DFT results

Crystal & Symmetry & Functional & Remark & Magnetic moment [μB per formula unit] \\
\hline
orthorhombic NbMnIrNi & No. 47 & r²SCAN & - & 2.76 \\
orthorhombic Dy$_3$InSe$_2$ & No. 71 & r²SCAN+rVV10 & 4f moments left out & 0.00 \\
tetragonal ScMnNS & No. 123 & LDA & another spin order may be lower & 3.23 \\
monoclinic Hg$_{11}$Ga$_4$P$_4$Cl$_{16}$ & No. 12 & r²SCAN+rVV10 & - & 0.00 \\
RbK2Ni2F7 & I4/mmm & r²SCAN+U & - & 0.00 \\
monoclinic Sc$_2$Pd$_5$Bi$_3$ & No. 6 & r²SCAN+rVV10 & - & 0.00 \\
monoclinic Y$_4$CoGa & No. 15 & r²SCAN & - & 0.00 \\
orthorhombic In$_4$As$_2$S$_3$ & No. 36 & r²SCAN+rVV10 & - & 0.00 \\
TiTaB4 & Immm & r²SCAN & - & 0.00 \\
GdMo2Co10 & Immm & PBE+U & another spin order may be lower & 5.5 \\
orthorhombic Hf$_2$Pt$_2$SnGe & No. 31 & r²SCAN+rVV10 & - & 0.00 \\
cubic CrAlF$_6$ & No. 225 & r²SCAN+rVV10 & other calculations of this phase find no net moment & 3.00 \\
monoclinic Ac$_6$N$_5$F & No. 12 & PBEsol & - & 0.00 \\
tetragonal Mn$_2$Fe$_3$As$_4$ & No. 84 & r²SCAN & - & 0.00 \\
trigonal Li$_5$Be$_2$Mo$_8$Si$_{14}$N$_{32}$ & No. 164 & r²SCAN+rVV10 & - & 0.00 \\
hexagonal ThRhSn & No. 189 & r²SCAN & - & 0.00 \\